DFT results

r2SCAN with the coupling to phonons gives Cu₃Tl₂In₂Ga₈ (I4/mmm) a r2SCAN Sommerfeld coefficient of 23.11 mJ/(mol K²).